1. NbV3O8 in Pmma: r2SCAN+U conventional cell volume 252.2 Å³, number of atoms in the cell 24, volume per atom 10.51 Å³
2. ZrTi3Co2Si2 in Pm, #6: DFT-PBEsol conventional cell volume 117.5 Å³, number of formula units Z 1
3. CuNiSeTe in R3m, #160: DFT-PBEsol conventional cell volume (hexagonal axes, 12 atoms) 205.0 Å³
4. Y4Cd3F18 in I-43m, #217: DFT-PBEsol conventional cell volume 606.0 Å³, number of formula units Z 2
5. La5Sn2O12 in C2/m, #12: DFT-PBEsol conventional cell volume (Z = 2) 591.8 Å³, volume per atom 15.57 Å³
6. NaLiRaSnSe4 in I-4, #82: PET-MAD-S 1.6 (machine-learned potential) conventional cell volume 478.8 Å³, number of atoms in the cell 16
7. MoReS4 in P-6m2, #187: PBE+D3(BJ) conventional cell volume 102.1 Å³, number of atoms in the cell 6
8. cubic Laves phase HfMo2: DFT-r2SCAN conventional cell volume (24 atoms) 429.1 Å³
9. Co4NiCu in Cm, #8: DFT-PBE conventional cell volume 132.5 Å³, number of atoms in the cell 12
10. ScCu7O12 in Im-3: SG4 conventional cell volume (40 atoms) 370.4 Å³
11. Li3PSeS3 in Amm2: DFT-PBE conventional cell volume 662.0 Å³, number of atoms in the cell 32, volume per atom 20.69 Å³
12. SrAg6Si2 in P4/mmm: DFT-HSE06 conventional cell volume 173.3 Å³, number of atoms in the cell 9, volume per atom 19.26 Å³
13. Cs2InCuO2 in C2/m, #12: DFT-r2SCAN conventional cell volume 370.5 Å³, number of atoms in the cell 12, volume per atom 30.88 Å³
14. Pd3Pt5 in I4/mmm, #139: EAM (force field) conventional cell volume (Z = 2) 237.1 Å³
15. Sr5Ag2Au in I4/mcm, #140: DFT-r2SCAN conventional cell volume 1109 Å³, number of atoms in the cell 32
16. ScAl2Si in Cmcm, #63: DFT-HSE06 conventional cell volume 271.9 Å³, number of formula units Z 4